Calculated properties

| Crystal | Space group | Functional | Result |
|---|---|---|---|
| trigonal RbGaPH | P3m1, trigonal | r²SCAN | rms vibrational amplitude of rubidium along a single axis at T = 298 K 0.154 angstrom; rms vibrational amplitude of gallium along a single axis at T = 298 K 0.103 angstrom; rms vibrational amplitude of phosphorus along a single axis at T = 298 K 0.110 angstrom; rms vibrational amplitude of hydrogen along a single axis at T = 298 K 0.185 angstrom |
| Na3Ca3GaP4 | P63mc | r²SCAN | rms vibrational amplitude of sodium along a single axis at T = 298 K 0.148 angstrom; rms vibrational amplitude of calcium along a single axis at T = 298 K 0.108 angstrom; rms vibrational amplitude of gallium along a single axis at T = 298 K 0.091 angstrom; rms vibrational amplitude of phosphorus along a single axis at T = 298 K 0.099 angstrom |
| monoclinic NbOBr2 (niobium oxydibromide) | C2, monoclinic | r2SCAN+rVV10 | rms vibrational amplitude of niobium along a single axis at T = 298 K 0.086 angstrom; rms vibrational amplitude of oxygen along a single axis at T = 298 K 0.111 angstrom; rms vibrational amplitude of bromine along a single axis at T = 298 K 0.111 angstrom |